| Formula | Symmetry | Theory | Result |
|---|---|---|---|
| GaSc2N3 | P3m1 | MACE-MPA-0 (machine-learned potential) | unit cell volume (12 atoms) 153.4 Å³ |
| Gd2Ta2O7Cl2 | C2/m | r2SCAN | unit cell volume (Z = 2) 371.8 Å³; volume per atom 14.30 Å³ |
| Cu7Be | Fm-3m | r2SCAN | unit cell volume 354.9 Å³; number of formula units Z 4; volume per atom 11.09 Å³ |
| Ta3Cd2C2 | R-3m | r2SCAN | unit cell volume (hexagonal axes) 314.8 Å³; number of formula units Z 3 |
| YCu2GeP | I4mm | MACE-MPA-0 (machine-learned potential) | unit cell volume (10 atoms) 161.4 Å³ |
| W | Cccm | PET-MAD-S 1.6 (machine-learned potential) | unit cell volume 195.1 Å³; number of atoms in the cell 12; volume per atom 16.25 Å³ |
| EuAsO2I | Cmcm | r2SCAN | unit cell volume 411.6 Å³; number of atoms in the cell 20 |
| La6Si2AsTe3 | C2/m | r2SCAN+rVV10 | unit cell volume 769.9 Å³; number of formula units Z 2 |
| Ni5BiIn9 | P31m | PET-OMat-S (machine-learned potential) | unit cell volume (15 atoms) 308.2 Å³ |
| HfZrNbN3 | P-3m1 | PBEsol | unit cell volume 134.3 Å³; number of formula units Z 2 |
| Co5PdNi | Cm | MACE-MPA-0 (machine-learned potential) | unit cell volume (Z = 2) 163.7 Å³ |
| Cd2HgZnSTe3 | Amm2 | r2SCANh+SOC | unit cell volume 491.7 Å³; number of formula units Z 2; volume per atom 30.73 Å³ |
| Y12Al7Ge | I4/mcm | r2SCAN | unit cell volume (80 atoms) 2102 Å³ |
| RbBa2Nb3O10 | P4/mmm | r2SCAN | unit cell volume 245.9 Å³; number of formula units Z 1 |
| PtNiSi2 | Pm | PET-OMat-S (machine-learned potential) | unit cell volume (16 atoms) 221.0 Å³ |
| Al(SO4)(OH) | C2/c | PBE | unit cell volume (Z = 4) 329.9 Å³; volume per atom 10.31 Å³ |
| ordered Zr0.5Ti0.5O2 | Cmmm | PET-OMAD-S (machine-learned potential) | unit cell volume 138.0 Å³; number of atoms in the cell 12; volume per atom 11.50 Å³ |
| Ti3TaNb2C6 | P2/m | PET-OMAD-S (machine-learned potential) | unit cell volume 125.5 Å³; number of atoms in the cell 12 |
| PbGe11 | P3m1 | r2SCAN | unit cell volume 290.5 Å³; number of atoms in the cell 12 |
| ordered NbCoGe0.5Si0.5 | Pmc2_1 | PET-OMat-S (machine-learned potential) | unit cell volume 166.7 Å³; number of atoms in the cell 12 |
| Sc6NiPd2Zn3 | Cmmm | HSEsol | unit cell volume 419.9 Å³; number of formula units Z 2; volume per atom 17.50 Å³ |
| purple plague (AuAl2) | Fm-3m | EAM (force field) | unit cell volume 238.5 Å³; number of formula units Z 4 |
| normal spinel Mg2TiO4 | - | r2SCAN | unit cell volume 588.0 Å³; number of formula units Z 8; volume per atom 10.50 Å³ |
| AgCu2AsSe3S | Cm | MACE-MPA-0 (machine-learned potential) | unit cell volume 361.7 Å³; number of atoms in the cell 16 |